the Si1−xGex (x = 0.59375)/Si interface on a (001) Si0.75Ge0.25 substrate was studied in HSE06+SOC, where its electron barrier from the first layer into the second equals -0.367 eV, its hole barrier from the first layer into the second equals 0.495 eV, its theoretical first layer's gap equals 0.834 eV and its theoretical second layer's gap equals 0.961 eV.

Lu1 N4 Ti3 in P63/mmc was studied in MACE-MPA-0 (machine-learned potential), where its formation energy equals -1.76 eV per atom.

WNiP8 in P-31c was studied in r²SCAN, where its mean Bader basin volume (W) equals 14.3 Å³, its mean Bader basin volume (Ni) equals 10.6 Å³ and its mean Bader basin volume (P) equals 15.3 Å³.

Br1 I1 P1 Y2 in P3m1 was studied in r2SCAN+rVV10, where its nearest neighbours (Y–P) equals 2.77 Å, its nearest neighbours (Y–Br) equals 2.94 Å and its nearest neighbours (Y–I) equals 3.11 Å.

BaV2TeO8 in C2/m was studied in r²SCAN, where its field gradient Vzz (Ba) equals -16.9 ×10²¹ V/m², its field gradient's asymmetry (Ba) equals 0.24, its quadrupole coupling size (Ba) equals 96.5 MHz, its highest NQR line (Ba) equals 48.7 MHz, its field gradient Vzz (V) equals 1.83 ×10²¹ V/m² and its field gradient's asymmetry (V) equals 0.79.

La5Ru3Ge2 in I213 was studied in r²SCAN, where its field gradient Vzz (Ru) equals 14.8 ×10²¹ V/m², its field gradient's asymmetry (Ru) equals 0.93, its quadrupole coupling size (Ru) equals 165 MHz, its highest NQR line (Ru) equals 44.0 MHz, its field gradient Vzz (Ge) equals 1.37 ×10²¹ V/m² and its field gradient's asymmetry (Ge) equals 0.00.

Within HSE, silicon tetraiodide in Pa-3 is found to have a theoretical least direct gap of 3.87 eV.

A sodium vacancy in Cl1 F6 Na3 Sn2 in R-3c (Wyckoff 12c, x = 0, y = 0, z = 0.18, in the chemical potential limit that most favors the defect) was studied in r2SCAN with HSE06 band edges, where its formation energy with Fermi level in mid gap equals 0.72 eV.

Ga1 Mg1 Ni1 Sr1 in R3m was studied in MS-PBEl (remark: doubtful: it includes the strain energy of another functional's geometry), where its formation energy equals -0.21 eV per atom.

Within PET-OMAD-S (machine-learned potential), H4 Pd1 Sr1 in Immm (remark: without LO-TO splitting) is found to have a highest zone-center phonon of 1918 cm⁻¹.

As2 Ba1 Cu1 O7 in P21/c was studied in r²SCAN, where its bulk modulus equals 56 GPa.

Within r2SCAN+U, Mn1 O6 Sm2 Ti1 in P21/c (T/K = 600) is found to have a frequency below which heat is carried in 100 nm grains (50%) of 61 cm-1 and a frequency below which heat is carried in 100 nm grains (90%) of 239 cm-1.